{"compound": "Ca5Ag2Sb", "space_group": "I4/mcm", "method": "r2SCAN meta-GGA", "total spin magnetization with SOC [μB per formula unit]": 0.47}
{"compound": "Rb2KPbF8", "space_group": "P2/m", "method": "r2SCAN meta-GGA", "total spin magnetization with SOC [μB per formula unit]": 1.00}
{"compound": "Ca4PdSn", "space_group": "C2/c", "method": "r2SCAN meta-GGA", "total spin magnetization with SOC [μB per formula unit]": 0.32}
{"compound": "Ba12Au6Sn", "space_group": "Im-3", "method": "r2SCAN meta-GGA", "total spin magnetization with SOC [μB per formula unit]": 0.29}
{"compound": "Cs2InW3O12", "space_group": "R-3m", "method": "r2SCAN meta-GGA", "total spin magnetization with SOC [μB per formula unit]": 1.00}
{"compound": "KHfH2Cl8", "space_group": "P-1", "method": "r²SCAN+rVV10", "total spin magnetization with SOC [μB per formula unit]": 1.00}
{"compound": "Y6NiIr", "space_group": "Pmc21", "method": "r2SCAN meta-GGA", "total spin magnetization with SOC [μB per formula unit]": 0.69}
{"compound": "La6AuGe2", "space_group": "Immm", "method": "r2SCAN meta-GGA", "total spin magnetization with SOC [μB per formula unit]": 0.35}
{"compound": "Nb3V3Sn2", "space_group": "Pmm2", "method": "r2SCAN meta-GGA", "total spin magnetization with SOC [μB per formula unit]": 0.08}
{"compound": "Y2PdSn2", "space_group": "C2/m", "method": "r2SCAN meta-GGA", "total spin magnetization with SOC [μB per formula unit]": 0.54}